First-principles data

Ag15Cl3P4S16 (I-43d), (110)-plane biaxial strain: +3%
functional: PET-OMAD-S (machine-learned potential)
remark: doubtful: the cells may differ in a second way, such as a distortion that only some of them made, so their differences needn't come from the stated change
strain energy per atom: 4.086 meV/atom
direction-averaged in-plane stress σ_ip (positive for tension): 1.533 GPa